Calculated properties

According to r²SCAN with spin-orbit coupling, BaBi2Zn (space group I4/mmm) has an energy gap at the r²SCAN level with spin–orbit interaction of 0.00 eV and a topological E_g (r2SCAN) of 0.00 eV.
According to r²SCAN with spin-orbit coupling, HgMg2Sb2 (space group P3m1) has an energy gap at the r²SCAN level with spin–orbit interaction of 0.00 eV and a topological E_g (r2SCAN) of 0.00 eV.